We ran r2SCAN on perovskite dysprosium orthogallate and found that its cell volume (Z = 4) is 219.6 Å³.
We ran r2SCAN on the Ta-Nb-Mn compound TaNbMn [I4mm, No. 107] and found that its cell volume is 93.24 Å³ and its number of formula units Z is 2.
We ran LDA on GeSn9 [R3m, No. 160] and found that its cell volume (hexagonal axes) is 981.0 Å³ and its number of formula units Z is 3.
When Sn2Mo2CGe3 [Pmm2, No. 25] is calculated with HSE06 (remark: doubtful: it relaxed to a cell whose proportions differ from the given one's by over 8%), the cell volume (8 atoms) is 163.8 Å³.
When MgLa2RhO6 (magnesium lanthanum rhodium oxide) [P2_1/c, No. 14] is calculated with PBEsol, the cell volume (20 atoms) is 241.9 Å³.
When MnTeS [F-43m, No. 216] is calculated with r2SCAN, the cell volume is 1112 Å³ and the number of atoms in the cell is 48.
We ran r²SCAN+U on KVBr3 (potassium vanadium bromide) [P6_3/mmc, No. 194] and found that its cell volume is 300.1 Å³ and its number of atoms in the cell is 10.
We ran PBE on Al4SbAs3 [P-43m, No. 215] and found that its cell volume is 201.0 Å³ and its number of atoms in the cell is 8.
We ran HSE06 on BaGeO3 [P212121] and found that its cell volume (Z = 4) is 344.2 Å³ and its volume per atom is 17.21 Å³.
We ran SevenNet-l3i5 (machine-learned potential) on AgAl3As2Se2 [P-4m2, No. 115] and found that its cell volume (8 atoms) is 196.6 Å³.
We ran HSE06 on AgAuGa2O4 (silver gold gallium oxide) [R-3m, No. 166] and found that its cell volume (hexagonal axes, 24 atoms) is 289.0 Å³.
We ran r2SCAN on La5In3Br (lanthanum indium bromide) [P6_3/mcm, No. 193] and found that its cell volume (18 atoms) is 582.5 Å³.
We ran r2SCAN on Sc3CdC [Pm-3m] and found that its cell volume (Z = 1) is 94.35 Å³.
When Bi2O2Se [I4/mmm] is calculated with revPBE, the cell volume (Z = 2) is 195.4 Å³ and the volume per atom is 19.54 Å³.
When zinc blende SnGe is calculated with PBEsol, the cell volume is 228.4 Å³, the number of formula units Z is 4 and the volume per atom is 28.55 Å³.
We ran LDA on LuAuOS [Cmme, No. 67] and found that its cell volume is 258.3 Å³, its number of formula units Z is 4 and its volume per atom is 16.15 Å³.